First-principles data

r2SCAN50 predicts that tetragonal Mg8S6TeSe in I-42m has a theoretical band gap of 5.49 eV.
DFT-r2SCAN predicts that orthorhombic TiV6Ga in Amm2 has a volume of 14.1 Å³/atom.
DFT-HSE06 gives monoclinic Na2NiCl5 in P21/m a theoretical least direct gap of 1.58 eV.
r2SCAN+rVV10 gives C9H3Co2FO6 in C2/c a net magnetic moment of 0.00 μB/atom.
PBEsol with spin–orbit coupling predicts that rhombohedral Ni2AuGe4 in R-3m has a phonon energy below which half of the resistivity at 77 K lies of 10 meV.
DFT-r2SCAN predicts that monoclinic diprotactinium pentoxide in C2/c has a mean Bader basin volume (Pa) of 16.2 Å³ and a mean Bader basin volume (O) of 16.6 Å³.
r2SCAN+rVV10 gives tetragonal Sr4Pd in I4/mmm a layer spacing in the crystal of 6.14 Å and a shortest contact between layers of 4.30 Å.
r2SCAN with spin–orbit coupling predicts that orthorhombic SrCa2Te3 in Immm has a undoped conductivity over relaxation time (900 K) of 0.00020 ×10¹⁸ per Ω m s.
r2SCAN+U gives Mn(SO4)F in P-1 an elastic constant (C45) of 16.8 GPa, an elastic constant (C46) of 0.6 GPa and an elastic constant (C56) of -8.2 GPa.
DFT-HSE06 predicts that La impurity on the Ni site at the interface between NiSi0.5Ge0.5(010) and Si0.5Ge0.5(001) (1.62×10¹⁴ cm⁻²) (remark: another sort of site lies lower; a nearly equal site gives another shift; an idealized interface; the same calculation in r2SCAN failed its lab check) has an electron barrier of 0.74 eV and a hole barrier of 0.18 eV.
DFT-r2SCAN predicts that V5Ge in P42/mmc has a formation energy of -0.27 eV/atom.
DFT-r2SCAN gives monoclinic Na4Sn3S8 in C2/c a formation energy of -0.90 eV/atom.
r2SCAN+rVV10 predicts that a-Y0.54Si0.27Ti0.12Hf0.07O1.73 (remark: a learned potential made the glass; this method failed its lab check; its conductivities tend to be low) has a Allen-Feldman thermal conductivity (600 K) of 0.922 W/(m K).
DFT-r2SCAN gives monoclinic BaW2O4(AsO4)2 in P21/c a shear modulus of 35 GPa and a Young's modulus of 88 GPa.
DFT-r2SCAN gives tetragonal Zr4Ru in I4/m a formation energy of -0.27 eV/atom.
r2SCAN+rVV10 predicts that tetragonal Sn4BiSb5 in I4/mmm has a reflectance (450 nm) of 88 %, a reflectance (550 nm) of 86 %, a reflectance (633 nm) of 86 % and a reflectance (650 nm) of 86 %.
DFT-r2SCAN gives the point defect Vac_{N}^{0} (site 2 of 4) in trigonal GaAl5N4P2 in P3m1 (36-atom supercell, elemental reference states) a formation energy of 5.66 eV.
DFT-HSE06 gives triclinic La5Mo4O16 in P1 a theoretical least direct gap of 1.89 eV.
r2SCAN+rVV10 predicts that tetragonal Sr8Sb5Br in I-4 has a theoretical least direct gap of 1.38 eV and a theoretical band gap with spin-orbit coupling of 1.23 eV.
DFT-PBEsol gives trigonal Ba5V4O15 in P-3m1 a lowest optical phonon at the zone centre (negative if imaginary) of -305.2 cm⁻¹, a mean electronic relative permittivity of 6.352 and a long-wavelength refractive index (mean over directions) of 2.520.
DFT-r2SCAN predicts that monoclinic W3Al4Ge2 in C2 has an elastic constant (C46) of -5.6 GPa.
DFT-HSE06 predicts that the Al_{Si}–F_{O} complex in alpha-quartz silicon(IV) oxide in P3221 has a transition level above valence band (+1/0) of 0.09 eV, a transition level below conduction band (+1/0) of 7.70 eV, a transition level above valence band (0/-2) of 6.72 eV and a transition level below conduction band (0/-2) of 1.06 eV.
a learned potential, on a structure that it relaxed and DFT didn't gives trigonal ScInTeO6 in P321 (partner: Ag(001)) a work of adhesion to Ag(001) by a learned potential, on a structure that it relaxed and DFT didn't of 1.24 J/m², a wetting ratio with Ag(001) by a learned potential, on a structure that it relaxed and DFT didn't of 0.47 and an energy of the interface with Ag(001) by a learned potential, on a structure that it relaxed and DFT didn't of 1.78 J/m².
TASK predicts that KLa2NbO6 in C2/m (+2% biaxial strain in the (001) plane, other dimensions held) has a theoretical smallest direct gap of 5.094 eV.
DFT-HSE06 gives C15H14N4O5 in P-1 a theoretical least direct gap of 3.42 eV and a theoretical band gap with spin-orbit coupling of 3.40 eV.
r2SCAN+rVV10 predicts that amorphous In89Sn6Ga5 oxide (remark: a learned potential made the glass) has a density of 6.909 g/cm³, a Young's modulus of 112.977 GPa, a mean coordination of the cations of 5.668, a mean bond length of 2.153 Å and a formation energy of -1.799 eV/atom.
DFT-r2SCAN predicts that hexagonal La3Pt2CuIn3 in P-62m (remark: metallic, and in good metals electrons carry most of the heat) has an electronic thermal conductivity by Wiedemann Franz at 300 K of 18 W/(m K), a bulk over shear modulus of 2.38, a longitudinal sound speed of 3.74 km/s, a transverse sound speed of 1.94 km/s, a mean sound speed of 2.17 km/s, a Debye temperature of 225 K and a minimum lattice thermal conductivity of 0.51 W/(m K).
DFT-r2SCAN gives tetragonal CaMg2Ag in P4/nmm an absorption of a small sphere in water (400 to 700 nm) of 22 μm²/μm³ and an absorption of a small sphere in water (700 to 1350 nm) of 2.7 μm²/μm³.
r2SCAN+rVV10 predicts that monoclinic C2H10GaN in C2/c has a quadrupole coupling size (Ga) of 76.0 MHz and a highest NQR line (Ga) of 38.1 MHz.
HSE06 with spin–orbit coupling predicts that KTl in P63/mmc has a undoped carriers of each sign (300 K) of 8.9e+18 per cm³, a undoped carriers of each sign (600 K) of 4.1e+19 per cm³ and a undoped carriers of each sign (900 K) of 1e+20 per cm³.
DFT-r2SCAN predicts that tetragonal Y9Mg5Ni4 in P4/mmm has a states at the Fermi level per eV per atom of its element (Y 4d) of 0.94 and a states at the Fermi level per eV per atom of its element (Ni 3d) of 0.25.
r2SCAN with HSE06 band edges predicts that the point defect Zr_{Er} in tetragonal erbium(III) phosphate has a unpaired electrons outside 4f shells (charge +1) of 0.00 and a unpaired electrons outside 4f shells (charge 0) of 1.